Within MACE-MPA-0+D3(BJ) (machine-learned potential), LiAg3Cl4 (I-42m) is found to have a volume of the conventional unit cell of 398.3 Å³ and a number of formula units Z of 2.

Within DFT (PBEsol), Mg6Ga2N (Fm-3m) is found to have a cell volume V of 630.6 Å³ and a number of formula units Z of 4.

Within DFT-LDA, Sn2Si3 (Imm2) is found to have a unit cell volume of 488.0 Å³ and a number of formula units Z of 4.

Cu6SbAs (I213) was studied in r2SCAN meta-GGA, where its conventional cell volume equals 935.0 Å³ and its number of formula units Z equals 8.

Within RPBE, rock salt tantalum carbide (No. 225) is found to have a cell volume V (8 atoms) of 90.80 Å³.

Ru<sub>4</sub>GeSi<sub>3</sub> (No. 146) was studied in PET-OMAD-S (machine-learned potential), where its conventional cell volume (hexagonal axes) equals 316.1 Å³ and its number of formula units Z equals 3.

ThZnN<sub>2</sub> (No. 59) was studied in PET-OMat-S+D3(BJ) (machine-learned potential), where its cell volume V (Z = 2) equals 122.6 Å³ and its volume per atom equals 15.33 Å³.

Within r2SCAN meta-GGA, HfTiRh6 (P4/mmm) is found to have a cell volume V of 115.9 Å³ and a number of formula units Z of 1.

Au<sub>3</sub>CuY<sub>3</sub>CaSi<sub>4</sub> (No. 63) was studied in r2SCAN meta-GGA, where its unit cell volume equals 979.7 Å³, its number of atoms in the cell equals 48 and its volume per atom equals 20.41 Å³.

Within PET-OMAD-S (machine-learned potential), GaBPSb (No. 156) is found to have a unit cell volume (4 atoms) of 75.56 Å³.

BiSr<sub>2</sub>Br (No. 166) was studied in r2SCAN+rVV10, where its volume of the unit cell (hexagonal axes) equals 443.5 Å³ and its number of atoms in the cell equals 12.

Within r2SCAN+D3(BJ), Pt<sub>2</sub>TaSeS<sub>4</sub>Te (No. 8) is found to have a cell volume of 375.4 Å³, a number of formula units Z of 2 and a volume per atom of 20.86 Å³.

Within WC, CdZn₂PBr₃ (Pm, no. 6) is found to have a conventional cell volume of 190.1 Å³ and a number of formula units Z of 1.

Cu2MgGeTe4 (I-42m) was studied in HSE06 hybrid DFT, where its volume of the unit cell equals 458.1 Å³, its number of atoms in the cell equals 16 and its volume per atom equals 28.63 Å³.

Within r2SCAN meta-GGA, AuC2N3 (Cmcm) is found to have a unit cell volume (24 atoms) of 343.9 Å³.

Within HSEsol, Ni<sub>2</sub>Mn (No. 227) (remark: not the ground state) is found to have a unit-cell volume (Z = 8) of 289.8 Å³ and a volume per atom of 12.08 Å³.

VCoSr<sub>2</sub>O<sub>6</sub> (No. 225) was studied in DFT-LDA, where its cell volume V equals 413.8 Å³ and its number of formula units Z equals 4.

Al<sub>6</sub>Cr<sub>8</sub>Zr<sub>3</sub>ScC<sub>6</sub> (No. 8) was studied in r2SCAN meta-GGA, where its unit-cell volume (Z = 2) equals 612.0 Å³.

NiCu2 (Immm) was studied in r2SCAN meta-GGA, where its unit cell volume (6 atoms) equals 66.40 Å³.

Within DFT (PBEsol), Ga<sub>2</sub>AlIn<sub>2</sub>Sc<sub>2</sub>N<sub>7</sub> (No. 8) is found to have a unit-cell volume (28 atoms) of 302.3 Å³.

Within DFT-LDA, AlInSb<sub>2</sub> (No. 156) is found to have a unit-cell volume (4 atoms) of 123.7 Å³.

Within AM05, Rh<sub>2</sub>SrB<sub>2</sub>N (No. 139) is found to have a volume of the conventional unit cell of 147.9 Å³, a number of formula units Z of 2 and a volume per atom of 12.33 Å³.

PdNb2S6 (C2/m) was studied in vdW-DF-cx, where its conventional cell volume equals 338.9 Å³ and its number of atoms in the cell equals 18.

AuAgCo<sub>4</sub>Hf<sub>2</sub> (No. 139) was studied in DFT (PBEsol), where its volume of the unit cell equals 220.8 Å³ and its number of atoms in the cell equals 16.